According to r²SCAN, As2Co5 [P6_3cm, No. 185] has a cell volume V (Z = 6) of 485.9 Å³.
According to r²SCAN, Al3RbTe5 [Cm, No. 8] has a cell volume V of 640.1 Å³ and a number of atoms in the cell of 18.
At the GGA-PBEsol level, C6GeSi5 [C222, No. 21] shows a cell volume V of 254.3 Å³ and a number of atoms in the cell of 24.
According to HSE, Ir4SSb4Se3 [R3, No. 146] has a cell volume V (hexagonal axes, 36 atoms) of 698.6 Å³.
According to PET-MAD-S 1.6 (machine-learned potential), indium fluoride [Pm-3m, No. 221] has a cell volume V (4 atoms) of 70.55 Å³.
According to r2SCAN+rVV10, C3O6N8 [P21212] has a cell volume V of 805.1 Å³ and a number of formula units Z of 4.
At the r²SCAN level, AgAl5 [P-3m1, No. 164] shows a cell volume V (Z = 1) of 96.89 Å³.
At the HSE level, LaMn2SbAs [Cmcm] (remark: doubtful) shows a cell volume V of 469.3 Å³, a number of atoms in the cell of 20 and a volume per atom of 23.47 Å³.
According to r²SCAN, thallium antimony sulfide [C2/c, No. 15] has a cell volume V (Z = 4) of 454.4 Å³ and a volume per atom of 28.40 Å³.
According to r²SCAN, O13Pa2Sn4Ti2 [P1, No. 1] has a cell volume V (21 atoms) of 327.2 Å³.
At the r²SCAN level, V-phase Nb4Ni4Si7 shows a cell volume V of 784.8 Å³ and a number of formula units Z of 4.
According to optPBE-vdW, MgCdSeS [Pc] has a cell volume V of 205.3 Å³ and a number of atoms in the cell of 8.
At the r²SCAN level, Al2Ru3Ta [P4/mmm, No. 123] shows a cell volume V (6 atoms) of 85.02 Å³ and a volume per atom of 14.17 Å³.
At the r²SCAN level, C4Si3Ti [Cm, No. 8] shows a cell volume V of 176.2 Å³, a number of formula units Z of 2 and a volume per atom of 11.01 Å³.
At the MACE-MPA-0+D3(BJ) (machine-learned potential) level, GeSe2 [I-42d] shows a cell volume V (Z = 4) of 317.0 Å³.
According to RPBE, BaH2 [Pnma] has a cell volume V (12 atoms) of 233.5 Å³.
According to r2SCAN+D4, PNH3Br3 [P-1] has a cell volume V (Z = 2) of 313.4 Å³ and a volume per atom of 19.59 Å³.
According to r2SCAN+U, Co3F8Ni [P1, No. 1] has a cell volume V (Z = 1) of 163.2 Å³.
At the HSE level, BaCu3Si [P4/nmm, No. 129] shows a cell volume V of 195.5 Å³ and a number of formula units Z of 2.
According to r²SCAN, rock-salt europium telluride [Fm-3m, No. 225] has a cell volume V of 279.3 Å³, a number of formula units Z of 4 and a volume per atom of 34.91 Å³.
According to SevenNet-0 (machine-learned potential), ZrTiNi2Ge2 [Pmn21] has a cell volume V (12 atoms) of 179.5 Å³.
At the GGA-PBE level, Cd2Mn3O8 [C2/m] shows a cell volume V (26 atoms) of 300.6 Å³.
According to r2SCAN+rVV10, Na2SnGeI3Br3 [R3] has a cell volume V (hexagonal axes) of 1019 Å³ and a number of atoms in the cell of 30.
At the MACE-MPA-0 (machine-learned potential) level, AgPdY2 [Fm-3m, No. 225] shows a cell volume V of 368.8 Å³ and a number of formula units Z of 4.